DFT results

| compound | theory | average electron effective mass [mₑ] |
|---|---|---|
| 4H-BaMnO$_3$ | r2SCAN+U | 2.20 |